Calculated properties

compound; symmetry; theory; result
Fr2H2Po; C2/c, monoclinic; r2SCAN+rVV10; "EFG tensor eigenvalue Vzz for Fr 3.76 ×10²¹ V/m²; ηQ(Fr) 0.04; EFG tensor eigenvalue Vzz for H 3.12 ×10²¹ V/m²; ηQ(H) 0.00; modulus of the hydrogen nuclear quadrupole coupling e²Qq/h 0.215 MHz; highest-frequency H NQR line 0.162 MHz"
LaRuPO; P4/nmm; DFT-r2SCAN; "EFG tensor eigenvalue Vzz for La 1.51 ×10²¹ V/m²; ηQ(La) 0.00; modulus of the lanthanum nuclear quadrupole coupling e²Qq/h 7.54 MHz; highest-frequency La NQR line 1.62 MHz; EFG tensor eigenvalue Vzz for Ru 5.12 ×10²¹ V/m²; ηQ(Ru) 0.00"
CsHS2O7; P-1, triclinic; DFT-r2SCAN; "EFG tensor eigenvalue Vzz for Cs -3.13 ×10²¹ V/m²; ηQ(Cs) 0.83; modulus of the cesium nuclear quadrupole coupling e²Qq/h 0.260 MHz; highest-frequency Cs NQR line 0.052 MHz; EFG tensor eigenvalue Vzz for H 2.34 ×10²¹ V/m²; ηQ(H) 0.15"
SrPd2InSi; P4/nmm, tetragonal; DFT-r2SCAN; "EFG tensor eigenvalue Vzz for Sr 2.83 ×10²¹ V/m²; ηQ(Sr) 0.00; modulus of the strontium nuclear quadrupole coupling e²Qq/h 20.9 MHz; highest-frequency Sr NQR line 3.48 MHz; EFG tensor eigenvalue Vzz for In -6.00 ×10²¹ V/m²; ηQ(In) 0.00"
RhGa2Al6; P-62m, hexagonal; DFT-r2SCAN; "EFG tensor eigenvalue Vzz for Rh 8.44 ×10²¹ V/m²; ηQ(Rh) 0.00; EFG tensor eigenvalue Vzz for Ga 6.87 ×10²¹ V/m²; ηQ(Ga) 0.00; modulus of the gallium nuclear quadrupole coupling e²Qq/h 28.4 MHz; highest-frequency Ga NQR line 14.2 MHz"
AgAu3Zn6; P21/m; DFT-r2SCAN; "EFG tensor eigenvalue Vzz for Ag -2.20 ×10²¹ V/m²; ηQ(Ag) 0.57"
Mn4Rh4Pt5; I4/m; DFT-r2SCAN; "EFG tensor eigenvalue Vzz for Mn -1.26 ×10²¹ V/m²; ηQ(Mn) 0.27; modulus of the manganese nuclear quadrupole coupling e²Qq/h 10.1 MHz; highest-frequency Mn NQR line 2.98 MHz; EFG tensor eigenvalue Vzz for Rh -1.84 ×10²¹ V/m²"
BaMgIn3; I4mm, tetragonal; DFT-r2SCAN; "EFG tensor eigenvalue Vzz for Ba 1.89 ×10²¹ V/m²; ηQ(Ba) 0.00; modulus of the barium nuclear quadrupole coupling e²Qq/h 10.8 MHz; highest-frequency Ba NQR line 5.39 MHz; EFG tensor eigenvalue Vzz for Mg -0.81 ×10²¹ V/m²; ηQ(Mg) 0.00"
NaEu(SO4)2; P21/m, monoclinic; DFT-r2SCAN; "EFG tensor eigenvalue Vzz for Na -0.86 ×10²¹ V/m²; ηQ(Na) 0.83; modulus of the sodium nuclear quadrupole coupling e²Qq/h 2.16 MHz; highest-frequency Na NQR line 1.20 MHz"
Mn15Co4Ga; P4/mmm, tetragonal; DFT-r2SCAN; "EFG tensor eigenvalue Vzz for Ga 2.12 ×10²¹ V/m²; ηQ(Ga) 0.00; modulus of the gallium nuclear quadrupole coupling e²Qq/h 8.79 MHz; highest-frequency Ga NQR line 4.39 MHz"
spurrite Ca5Si2O8(CO3); -; DFT-r2SCAN; "EFG tensor eigenvalue Vzz for C 3.00 ×10²¹ V/m²; ηQ(C) 0.20"
Hf4N; Pm-3m, cubic; DFT-r2SCAN; EFG tensor eigenvalue Vzz for N 0.00 ×10²¹ V/m²